Simulation summary

Within r2SCAN+rVV10 with HSE06 band edges, Cr on Mg's site in Er2MgSe4 in Fd-3m (remark: 4f levels left out) is found to have a (+/2+) CTL above the VBM of 0.13 eV, a (+/2+) CTL below the CBM of 2.05 eV, a (0/+) CTL above the VBM of 0.72 eV, a (0/+) CTL below the CBM of 1.47 eV, a (−/0) CTL above the VBM of 1.74 eV and a (−/0) CTL below the CBM of 0.44 eV.

Within HSE, a V_As center in As₂O₇Zn₂ in C2/c (site 8f at 0.1 0.0 0.31) is found to have a (2+/3+) CTL above the VBM of 0.01 eV, a (2+/3+) CTL below the CBM of 4.18 eV, a (+/2+) CTL above the VBM of 1.25 eV, a (+/2+) CTL below the CBM of 2.94 eV, a (−/+) CTL above the VBM of 1.91 eV and a (−/+) CTL below the CBM of 2.29 eV.

Within HSE, N_O-V_O in cubic O₃Sc₂ (remark: at or just beyond a band edge in HSE06) is found to have a (2−/−) CTL above the VBM of 5.70 eV and a (2−/−) CTL below the CBM of -0.01 eV.

Within HSE, a Sn_Be center in chalcopyrite As₂BeSn (remark: further charges may be stable) is found to have a (+/2+) CTL above the VBM of 1.23 eV, a (+/2+) CTL below the CBM of 0.10 eV, a (0/+) CTL above the VBM of 1.31 eV and a (0/+) CTL below the CBM of 0.03 eV.

A Be_B center in BBaF₂GaO₃ in P6₃/m was studied in r2SCAN with HSE06 band edges, where its (−/0) CTL above the VBM equals 2.22 eV and its (−/0) CTL below the CBM equals 4.99 eV.

A Li_Mg center in Be₂MgTe₃ in Cc was studied in r2SCAN+rVV10 with HSE06 band edges, where its (−/0) CTL above the VBM equals 0.09 eV and its (−/0) CTL below the CBM equals 2.67 eV.

Within HSE, Er on Sr's site in SrCu2O4 in I41/a (remark: further charges may be stable; 4f levels left out) is found to have a (0/+) CTL above the VBM of 1.65 eV and a (0/+) CTL below the CBM of 0.66 eV.

Interstitial H in chalcopyrite ZnSiAs2 in I-42d was studied in DD-RSH-CAM, where its (−/+) CTL above the VBM equals 0.90 eV and its (−/+) CTL below the CBM equals 0.87 eV.

A La_Hg center in Cu₂GeHgS₃Se in Cm was studied in DD-RSH-CAM, where its (0/+) CTL above the VBM equals 1.26 eV and its (0/+) CTL below the CBM equals 0.00 eV.

Within r2SCAN with HSE06 band edges, a B_Si center in CSi in P3m1 (site 1b at 1/3 2/3 0.2) (remark: further charges may be stable) is found to have a (−/0) CTL above the VBM of 0.41 eV and a (−/0) CTL below the CBM of 2.23 eV. Measurements on CSi (6H, P63mc) find a defect level above the valence band of 698 meV (for B, acceptor, hexagonal-like site, photoluminescence) and a defect level above the valence band of 723 meV, or 0.723 eV (for B, acceptor, cubic site, photoluminescence).

Within r2SCAN+rVV10 with HSE06 band edges, a Te_I center in INTh in P4/nmm is found to have a (−/0) CTL above the VBM of 1.09 eV and a (−/0) CTL below the CBM of 2.62 eV.

A V_O center in GaIn₃O₆ in Ia3̄ was studied in DD-RSH-CAM (remark: further charges may be stable), where its (+/2+) CTL above the VBM equals 3.33 eV, its (+/2+) CTL below the CBM equals 0.48 eV, its (0/+) CTL above the VBM equals 3.46 eV and its (0/+) CTL below the CBM equals 0.36 eV.

A V_O center in spodumene (AlLiO₆Si₂) (site 8f at 0.13 0.27 0.7) was studied in DD-RSH-CAM (remark: further charges may be stable), where its (0/2+) CTL above the VBM equals 5.67 eV and its (0/2+) CTL below the CBM equals 4.30 eV.

Within HSE, a Ga_S center in AuGaS₂ in Cc (site 4a at 0.17 0.38 0.18) (remark: further charges may be stable) is found to have a (3−/2−) CTL above the VBM of 2.04 eV and a (3−/2−) CTL below the CBM of 0.11 eV.

A Mg_Zn center in HgMgS₄Zn₂ in I4̄2m was studied in DD-RSH-CAM (remark: further charges may be stable), where its (0/2+) CTL above the VBM equals 0.11 eV and its (0/2+) CTL below the CBM equals 3.19 eV.

A V_N center in Ga₂MgN₄Si in I4̄2m was studied in r2SCAN with HSE06 band edges, where its (2+/3+) CTL above the VBM equals 0.59 eV, its (2+/3+) CTL below the CBM equals 3.61 eV, its (+/2+) CTL above the VBM equals 0.77 eV, its (+/2+) CTL below the CBM equals 3.42 eV, its (0/+) CTL above the VBM equals 3.25 eV and its (0/+) CTL below the CBM equals 0.94 eV.

Within r2SCAN with HSE06 band edges, interstitial H in Al5As3S3 in Pmm2 (remark: further charges may be stable) is found to have a (−/+) CTL above the VBM of 1.42 eV and a (−/+) CTL below the CBM of 0.89 eV.

Within HSE, a V_F center in F₈SrY₂ in C2/m (site 8j at 0.19 0.14 0.57) (remark: further charges may be stable) is found to have a (0/+) CTL above the VBM of 7.72 eV, a (0/+) CTL below the CBM of 1.69 eV, a (−/0) CTL above the VBM of 8.23 eV and a (−/0) CTL below the CBM of 1.18 eV.

A Mg_Lu center in scheelite-type LuO₄V in I4₁/a was studied in r2SCAN with HSE06 band edges, where its (−/+) CTL above the VBM equals 0.90 eV and its (−/+) CTL below the CBM equals 3.28 eV.

Within r2SCAN+rVV10 with HSE06 band edges, Si on P's site in Sr5P8 in C2/m (site 4i at 0.45 0 0.34) (remark: further charges may be stable) is found to have a (−/+) CTL above the VBM of 0.24 eV and a (−/+) CTL below the CBM of 1.63 eV.

Within r2SCAN with HSE06 band edges, a V_Sc center in Cu₂GaO₄Sc in P3̄m1 (remark: further charges may be stable) is found to have a (3−/2−) CTL above the VBM of 1.10 eV and a (3−/2−) CTL below the CBM of 1.42 eV.

Within r2SCAN with HSE06 band edges, F on O's site in InO in I4/mmm is found to have a (0/+) CTL above the VBM of 1.61 eV and a (0/+) CTL below the CBM of 0.02 eV.

Within r2SCAN with HSE06 band edges, a Mg_Al center in Al₄BaS₇ in Pmn2₁ (site 4b at 0.25 0.18 0.42) (remark: further charges may be stable) is found to have a (−/0) CTL above the VBM of 0.78 eV and a (−/0) CTL below the CBM of 3.37 eV.

Within r2SCAN with HSE06 band edges, a Hᵢ center in Al₄As₄CdSe in R3m is found to have a (−/+) CTL above the VBM of 1.13 eV and a (−/+) CTL below the CBM of 1.11 eV.

A Sbᵢ center in kyawthuite (BiO₄Sb) in C2/c was studied in HSE (remark: further charges may be stable), where its (3+/5+) CTL above the VBM equals 1.47 eV, its (3+/5+) CTL below the CBM equals 2.82 eV, its (+/3+) CTL above the VBM equals 3.35 eV and its (+/3+) CTL below the CBM equals 0.94 eV.

Interstitial B in amorphous MgAl2O4 (mean over sites) was studied in r²SCAN (remark: the same calculation in HSE06 failed its lab check; a learned potential made the glass), where its (2+/3+) CTL above the VBM equals 3.51 eV, its (+/2+) CTL above the VBM equals 2.53 eV and its (+/3+) CTL above the VBM equals 3.02 eV.

Within r2SCAN with HSE06 band edges, an Al_Hf center in Hf₃O₈Si in I4̄2m (site 4d at 0 0.5 0.25) is found to have a (−/0) CTL above the VBM of 0.97 eV and a (−/0) CTL below the CBM of 5.34 eV.

Within HSE, a Fe_Mg center in Ga₂Mg₂S₄Se in P3̄m1 is found to have a (0/+) CTL above the VBM of 0.28 eV and a (0/+) CTL below the CBM of 1.06 eV.

A Hᵢ center in SSeSi in C2/m was studied in HSE, where its (−/+) CTL above the VBM equals 1.85 eV and its (−/+) CTL below the CBM equals 1.29 eV.

Within r2SCAN+rVV10 with HSE06 band edges, a C_O center in Bi₃O₂S₃ in I4/mmm (remark: further charges may be stable) is found to have a (2−/4+) CTL above the VBM of 0.73 eV.

Cl on S's site in 2H-MoS2 in P63/mmc was studied in HSE (remark: further charges may be stable; The perfect crystal gains by a distortion that a defect or a carrier set off in another calculation, so it is probably unstable at 0 K, and these numbers are for the undistorted form), where its (0/+) CTL above the VBM equals 0.91 eV and its (0/+) CTL below the CBM equals 0.44 eV.

A Mg_Si center in α-N₄Si₃ (site 6c at 0.09 0.83 0.29) was studied in HSE (remark: further charges may be stable), where its (2−/−) CTL above the VBM equals 1.52 eV and its (2−/−) CTL below the CBM equals 4.62 eV.